## orthorhombic V2O5 (#43)
r²SCAN results
EST (electron): 0.31 eV
self-trapped electron level depth: 0.76 eV
depth of the self-trapped electron level on V: 0.76 eV

## triclinic TiO(SO4)·H2O (#2)
r²SCAN+rVV10 results
EST (electron): 0.72 eV
self-trapped electron level depth: 1.67 eV
depth of the self-trapped electron level on Ti: 1.67 eV

## rhombohedral CuNbO3 (#161)
r²SCAN results
remark: no self-trapped carrier was found
EST (electron): 0.00 eV

## K2NiF4-type Sr2TiO4
r²SCAN results
remark: no self-trapped carrier was found
EST (electron): 0.00 eV
self-trapping energy of a metal- or metalloid-centered electron polaron: 0.00 eV